Simulation summary

Task: estimate the r²SCAN+SOC result for Li2HfSe2S in Immm.
Answer: r2SCAN gap with the coupling 1.10 eV

Task: estimate the r²SCAN+SOC result for SrTaSbO<sub>6</sub> in P-31c.
Answer: r2SCAN gap with the coupling 3.76 eV

Q: What does r²SCAN+SOC give for BaGa<sub>2</sub>I<sub>4</sub> in C2/m?
A: The r2SCAN gap with the coupling is 2.51 eV.

Q: What does r²SCAN+SOC give for Pb<sub>3</sub>Cd<sub>3</sub>(BO<sub>3</sub>)<sub>4</sub> in P6<sub>3</sub>/m?
A: The r2SCAN gap with the coupling is 2.97 eV.